Calculations on CdHg2Zn3S6 (P3m1) with Stillinger-Weber (force field) yield a unit cell volume (Z = 1) of 267.3 Å³ and a volume per atom of 22.27 Å³.
Calculations on W2Si3C5 (I-4m2, tetragonal) with DFT-r2SCAN yield a cell volume (20 atoms) of 228.5 Å³.